Computed values

DFT-r2SCAN predicts that huntite-type YGa3(BO3)4 (R32) has a crystal density of 4.61 g/cm³, a signed distance to the hull of all other phases (positive above) of 4 meV/atom and a cohesive energy per atom of 6.14 eV per atom.
DFT-r2SCAN predicts that Cu$_2$AlBS$_4$ (I$\bar{4}$, No. 82) has a highest linear electro-optical (Pockels) coefficient of 0.62 pm/V, a largest EO figure of merit n³r of 10.9 pm/V and a maximum electro-optic figure of merit n³r/ε (ε along the field) of 1.28 pm/V.
DFT-r2SCAN predicts that $\mathrm{Ga_{i}}$ migration in monoclinic zirconium dioxide (charge state +1) has an energy barrier for migration along [1 0 1] of 2.65 eV and an upper limit of the migration energy for three-dimensional diffusion of 2.73 eV.
r²SCAN+rVV10 shifted to the HSE06 gap predicts that rutile-type calcium chloride has a direct optical absorption onset E$_{onset}$ at 1 μm⁻¹ of 7.43 eV, a theoretical absorption edge offset above E$_g$ of 0.51 eV, a direct optical absorption onset E$_{onset}$ at 10 μm⁻¹ of 7.80 eV, an optical absorption coefficient for vertical transitions at a wavelength of 589 nm of 0.00 per μm and an ideal PCE at 0.5 μm absorber thickness (direct transitions only) of 0.0 %.
PBE0 gives ordered In0.25Ga0.25Al0.5N (C2/m, No. 12) a theoretical lowest direct bandgap of 4.311 eV.
DFT-r2SCAN predicts that Sr2Zn3Ga (Cm) has a nearest-neighbour Zn–Ga distance of 2.66 Å, a Zn–Zn nearest-neighbor distance of 2.68 Å and a nearest-neighbour Sr–Zn distance of 3.17 Å.
DFT-r2SCAN predicts that MgIn2Te4 (P-42m) (remark: signs depend on the cell's orientation) has a NLO coefficient d14 of 69.7 pm/V.
DFT-r2SCAN gives the Ca-La-Pt compound Ca$_2$LaPt (Pnma, No. 62) an average atomic basin volume of calcium from Bader analysis of 18.1 Å^3, an average atomic basin volume of lanthanum from Bader analysis of 43.1 Å^3 and an average atomic basin volume of platinum from Bader analysis of 46.8 Å^3.
DFT-r2SCAN gives AgGeF$_6$ (P$\bar{1}$, No. 2) (temperature: 300 K) a lattice thermal conductivity (k$_L$) of 3.2 W m-1 K-1, a κ$_L$ (isotopically pure) of 3.2 W m-1 K-1, a phonon thermal conductivity κ$_{ph}$ in grains of size 100 nm of 2.6 W m-1 K-1, a lattice thermal diffusivity (D$_{lat}$) of 1.2 mm²/s, a C$_V$ of 2.62 MJ/(m³ K) and a specific-heat-weighted anharmonic phonon linewidth in percent of frequency of 3.7.
DFT-r2SCAN gives Cu$_2$HgGeSe$_2$S$_2$ (Fmm2, No. 42) a Cu 3d electron count per atom (filled states) of 9.8, a Cu 3d-band center vs. VBM (occupied states) of -1.90 eV, a Hg 5d electron count per atom (filled states) of 10, a Hg 5d-band center vs. VBM (occupied states) of -7.29 eV, a Ge 4s electron count per atom (filled states) of 1.3 and a Ge 4s-band center vs. VBM (occupied states) of -10.44 eV.
r²SCAN+rVV10 gives non-crystalline Ta$_{16.5}$Ga$_{11.1}$Nb$_{4.1}$O$_{68.3}$ (remark: a learned potential made the glass) a volumetric mass density of 6.29 g/cm³.
DFT-r2SCAN predicts that the Mn-Co-Ni compound Mn$_5$CoNi (R3m, No. 160) ((0001) in-plane biaxial strain of -1%) has an out-of-plane strain normal to (0001) of 0.543 %.
DFT-r2SCAN gives the Ti-Nb compound TiNb$_{15}$ (Pm$\bar{3}$m, No. 221) a bulk modulus K of 168 GPa.
r²SCAN+U predicts that SrLaNiTaO6 (Cm) has an average atomic basin volume of strontium from Bader analysis of 15.8 Å^3, an average atomic basin volume of lanthanum from Bader analysis of 17.9 Å^3, an average atomic basin volume of nickel from Bader analysis of 8.5 Å^3, an average atomic basin volume of tantalum from Bader analysis of 8.8 Å^3 and an average atomic basin volume of oxygen from Bader analysis of 12.5 Å^3.
DFT-PBEsol gives LaCoH6 (R-3m) a cell volume per atom of 8.0 Å3/atom.
DFT-r2SCAN gives Y$_4$Zr$_3$O$_{12}$ (yttrium zirconium oxide) (P$\bar{1}$, No. 2) (temperature: 600 K) a median mean free path of heat carriers of 24 nm, a median heat-carrier speed of 3.6 km/s and a median lifetime of the phonons responsible for heat conduction of 4.7 ps.